| Crystal | Space group | Theory | Estimated Eu²⁺ Stokes shift [eV] | Estimated Eu²⁺ emission bandwidth at room temperature [meV] |
|---|---|---|---|---|
| Sr3PO4N | C2/m | an estimate of Eu²⁺'s light (r2SCAN+U ΔSCF and a learned potential's force constants) | 0.28 | 217 |
| K4CaC3N6 | Im-3m | an estimate of Eu²⁺'s light (r2SCAN+U ΔSCF and a learned potential's force constants) | 0.20 | 186 |